DFT results

At the DFT (r2SCAN) level, Ti5TaRu4 (space group P4/mmm) shows a computed Eg of 0.0 eV.
At the DFT (LDA) level, HfZrAl (space group P63/mmc) shows a computed Eg of 0.0 eV.
According to hybrid DFT (HSE06), tetragonal Y2FeZnC (space group P4/mmm) has a computed Eg of 0.0 eV.
According to DFT (r2SCAN), tetragonal Mn6ZnSiN2 (space group P4/mmm) has a computed Eg of 0.0 eV.
At the rVV10 level, triclinic C8H10ClNO (space group P-1) shows a computed Eg of 2.7 eV.
At the DFT (r2SCAN) level, tetragonal Nb6PtGa (space group I4/mmm) shows a computed Eg of 0.0 eV.
According to DFT (r2SCAN), Co2CrGa Heusler alloy has a computed Eg of 0.0 eV.
According to DFT (r2SCAN), delafossite cuprous chromite has a computed Eg of 1.9 eV. Experiment gives it a band gap of 3.2 eV.
According to HSE12, hexagonal strontium nickelate (space group P63/mmc) has a computed Eg of 3.6 eV.
At the LC-ωPBE level, rhombohedral InGaZnO4 (IGZO) (space group R3m) (-4.5% uniaxial strain parallel to [11-20]) shows a computed Eg of 8.4 eV. In the lab, unstrained InGaZnO4 (R-3m) shows a band gap of 3.5 eV (single crystal).
At the hybrid DFT (HSE06) level, monoclinic LaYCo2Ge2C (space group Cm) shows a computed Eg of 0.0 eV.
At the hybrid DFT (HSE06) level, trigonal CaLaPd2As2 (space group P-3m1) (+3.6% uniaxial strain parallel to [11-20]) shows a computed Eg of 0.0 eV.